crystal & space group & system & method & remark & result \\
\hline
PdPt$_2$LaCa$_2$Ge$_3$ & Amm2, No. 38 & with the lattice vectors of Ca$_2$LaPt$_2$PdSn$_3$ & PBEsol+DMFT & - & long-time d-shell moment in the paramagnet (maximum over sites) 0.023 μ_B; maximum equal-time d-shell moment 0.756 μ_B; quasiparticle mass renormalisation 1.004 \\
AgCaSrSb & F$\bar{4}$3m, No. 216 & - & AM05 & - & lowest optical phonon frequency at Γ (imaginary shown as negative) 64.40 cm⁻¹ \\
AlW & P4/nmm, No. 129 & - & DFT (r2SCAN) & - & unscreened plasma energy of the conduction electrons 4.55 eV; smallest eigenvalue of the unscreened plasma frequency tensor 2.99 eV; lowest plasmon energy 21.26 eV; opaque-surface solar absorptance α$_{sol}$ 54 %; daylight transmittance of a 10 nm film 30 %; energy width ΔE of the hyperbolic window 0.15 eV \\
Mo$_2$TaSiC$_4$ & P3m1, No. 156 & - & DFT (PBEsol) & - & lowest optical phonon frequency at Γ (imaginary shown as negative) 80.48 cm⁻¹; phonon contribution to the basal-plane electrical resistivity at room temperature 31.59 μΩ·cm; phonon-limited resistivity along the c axis at room temperature 177.9 μΩ·cm; electron-phonon coupling strength λ 0.472; mean free path of electrons at room temperature 6.112 nm \\
Ta6Nb2C5As4 & P2/m & no spin & DFT (r2SCAN) & - & density ρ 11.04 g/cm³; cohesive energy per atom 7.04 eV per atom; D(E$_F$) 0.32 per eV per atom \\
HP2-SiS2 & P21/c & interstitial S & r2SCAN with HSE06 band edges & - & spectral width of the emission at room temperature (e⁻ capture, initial q = +1) 0.46 eV \\
GeSi$_3$ & P$\bar{4}$m2, No. 115 & - & DFT (r2SCAN) & - & volume per atom 21 A^3/atom \\
In$_3$YS$_6$ & P2$_1$/m, No. 11 & - & r2SCAN+SOC & - & conductivity-to-relaxation-time ratio (undoped, most conductive direction, 900 K) 0.00051 ×10¹⁸ per Ω m s; undoped σ/τ along the second-best conducting axis at 900 K 0.00049 ×10¹⁸ per Ω m s; smallest eigenvalue of the σ/τ tensor at zero doping and 900 K 0.00020 ×10¹⁸ per Ω m s \\
nickel disilicide & Cmce, No. 64 & - & DFT (r2SCAN) & - & electron-phonon coupling strength λ 0.297; mean free path of electrons at room temperature 10.20 nm \\
SnPb$_3$Te$_4$ & R$\bar{3}$m, No. 166 & - & hybrid DFT (HSE06) & - & calculated minimum direct energy gap 0.89 eV \\
FeTiTe2 & Pmna & - & r2SCAN+rVV10 & - & n(Te 5p) per atom summed over filled states 4.5; band center ε_5p − E$_F$ of occupied Te states -3.23 eV \\
C$_{13}$H$_8$Cl$_4$N$_2$ & P$\bar{1}$, No. 2 & - & r2SCAN+rVV10 & - & m$_e$* at 12° from a 2.5 mₑ; effective electron mass along a direction 7° from [010] 6.5 mₑ; effective electron mass at 9° to the ab-plane normal 13 mₑ \\
BaPdPtBi2 & P21/m & - & r2SCAN+rVV10 & - & volume-normalised absorption cross-section of a small spherical particle in water over 400–700 nm 22 μm²/μm³; volume-normalised absorption cross-section of a small spherical particle in water over 700–1350 nm 7.4 μm²/μm³ \\
Sr$_3$N$_2$H$_4$ & R$\bar{3}$m, No. 166 & - & r2SCAN+rVV10 & - & density ρ 3.75 g/cm³; signed distance to the hull of all other phases (positive above) 42 meV per atom; cohesive energy per atom 3.51 eV per atom \\
GaNi$_4$Mg$_3$ & I4/mmm, No. 139 & - & DFT (r2SCAN) & - & average Mg Bader charge 1.57 e; average Ni Bader charge -1.17 e; average Ga Bader charge -0.03 e \\
rhombohedral aluminum carbide & - & - & DFT (r2SCAN) & - & r2SCAN phonon thermal conductivity in the a direction at room temperature from Boltzmann transport theory 28.52 W/m·K; κ$_{ph}$(300 K) parallel to b from the Peierls–Boltzmann equation at the r²SCAN level 28.52 W/m·K; κ$_L$ along c at room temperature (r2SCAN-BTE) 28.22 W/m·K; Λ at κ$_{cum}$/κ$_L$ = 0.5 (r2SCAN phonon BTE, 300 K) 53.9 nm; isotopically pure average lattice thermal conductivity at room temperature (r2SCAN, BTE) 28.47 W/m·K; relative weight of four-phonon processes in the scattering of heat-conducting phonons at room temperature (r2SCAN Boltzmann transport) 4.0 % \\
WO(P2O7) & Pnma & electrons & HSE06+SOC & - & 900 K Seebeck coefficient when doped to 1e+18 carriers per cubic centimeter -776 μV K⁻¹; 900 K Seebeck coefficient when doped to 1e+19 carriers per cubic centimeter -578 μV K⁻¹; 900 K Seebeck coefficient when doped to 1e+20 carriers per cubic centimeter -379 μV K⁻¹; 900 K Seebeck coefficient when doped to 1e+21 carriers per cubic centimeter -174 μV K⁻¹ \\
ruthenium sesquisilicide & Pbcn, No. 60 & - & r2SCAN-L & - & formation enthalpy -0.5 eV per atom \\
BaZnBO$_3$F & P$\bar{6}$, No. 174 & - & DFT (r2SCAN) & - & hull distance 8 meV per atom; cohesive energy per atom 5.54 eV per atom; density ρ 4.89 g/cm³ \\
Sn$_3$Se$_4$ & R$\bar{3}$m, No. 166 & 2D sheet, 2L & r2SCAN+rVV10 & - & cleaving energy 0.3 J/m^2 \\
V$_2$TaN$_3$ & R32, No. 155 & - & PET-MAD-S 1.6 (machine-learned potential) & - & volume per atom 9 A^3/atom \\
Pb$_3$Mg$_3$TeO$_{14}$P$_2$ & P321, No. 150 & - & DFT (r2SCAN) & - & conduction-band Fröhlich electron–phonon coupling constant 4.30; electron polaron stabilization energy 147 meV; conduction-band polaron mass 1.5 mₑ; Fröhlich α (holes) 8.72; average longitudinal optical (LO) phonon energy 32 meV \\
CrRbCl$_3$ & P$\bar{1}$, No. 2 & at a temperature of 300 K & r2SCAN+U+rVV10 & - & frequency ω at which the normalized cumulative κ$_L$ reaches 50% 33 cm⁻¹; frequency ω at which the normalized cumulative κ$_L$ reaches 90% 129 cm⁻¹ \\
potassium beryllium phosphate & Pna2$_1$, No. 33 & Ba$_{\mathrm{K}}$ center, in the growth environment that most promotes this defect & r2SCAN with HSE06 band edges & further charges may be stable & E$_f$(q = +1, E$_F$ = E$_{VBM}$) -3.43 eV; E$_f$(q = -1, E$_F$ = E$_{VBM}$) 10.14 eV \\